crystal & symmetry & system & theory & remark & result \\
\hline
BaPd2S4 & #11 & N_S center, site 2e at 0.03 0.25 0.79 & r2SCAN with HSE06 band edges & - & unpaired electron number in the q = +1 state 0.00; unpaired electron number in the q = 0 state 1; unpaired electron number in the q = -1 state 0.00 \\
AgAl3As2Te2(001) surface & #115 & terminated by a half-occupied layer of Ag over Te, from the bulk band edges & HSE06 & - & surface electron affinity χ 3.14 eV \\
BaPd3P2 & C2/m & - & r2SCANh & - & ρ 7.38 g/cm³; decomposition energy ΔE_d (compound minus competing phases) 67 meV/atom \\
ZnBe2Se3 & #9 & - & r²SCAN & - & n for E ∥ (θ = 39° from z, φ = 180° from x) 2.410; index of refraction for b-polarized light 2.421; n for E ∥ (θ = 51° from z, φ = 0° from x) 2.428 \\
FrScO2 & P63/mmc & - & HSE06 & - & Debye temperature Θ_D from the average sound velocity 337.4 K \\
LaNi3 & R-3m & - & r²SCAN & - & intraband plasma frequency 2.31 eV; RMS Fermi velocity 1.64 ×10⁵ m/s; ρ_0λ product 19.7 ×10⁻¹⁶ Ω m²; ω_p,min 2.10 eV; plasma frequency along the direction where it is highest 2.40 eV; resistivity scaling figure of merit ρλ for the best axis 18.3 ×10⁻¹⁶ Ω m² \\
Ba3W2O9 & #167 & - & r²SCAN & - & electron effective mass in the ab plane 7.4 m_0; effective electron mass in the c direction 1.9 m_0 \\
Ca2La2CuAgP4 & #8 & - & PBEsol & without LO-TO splitting & top zone-centre optical mode 296 1/cm \\
VCrPd & P4/nmm & - & r²SCAN & - & mean atomic volume 13.9 Å³ per atom \\
K(UO2)2(C2O4)2(OH)·2H2O & #11 & - & r2SCAN+U shifted to the HSE06 gap & - & refractive index n along [010] at λ = 589 nm 1.63; refractive index at 589 nm in a direction 40° from the a axis 1.65; RI at 589 nm (31° from the c axis) 1.73 \\
HfFeCo2B & #123 & - & r²SCAN & - & density of states at the Fermi level 0.46 per eV per atom \\
ErMo(CN)8·4H2O & P4/nmm & - & HSE06 & 4f moments left out & maximum magnitude of the atomic-sphere moment μ(Mo) 0.52 μB \\